Computed values

When WFe3Si2 (#123) is calculated with PBEsol, the conventional cell volume is 66.85 Å³ and the number of formula units Z is 1.
We ran PET-OMat-S (machine-learned potential) on Cs2NiBr5 (#107) and found that its conventional cell volume is 633.0 Å³, its number of formula units Z is 2 and its volume per atom is 39.56 Å³.
When Si4CGe3 (#115) is calculated with GFN1-xTB (tight binding), the conventional cell volume (Z = 1) is 155.5 Å³.
When Nb2SeS (#25) is calculated with PET-OMAD-S (machine-learned potential), the conventional cell volume is 64.96 Å³ and the number of formula units Z is 1.
When Al2AsSb (#156) is calculated with LDA, the conventional cell volume (4 atoms) is 101.1 Å³.
We ran r2SCAN on ThMn2P2 (#139) and found that its conventional cell volume is 171.2 Å³ and its number of atoms in the cell is 10.
We ran PET-OMat-S (machine-learned potential) on pyrochlore Y2Mo2O7 and found that its conventional cell volume is 1121 Å³ and its number of formula units Z is 8.
When Y3Hf4N8 (#166) is calculated with r2SCAN, the conventional cell volume (hexagonal axes, Z = 3) is 581.9 Å³.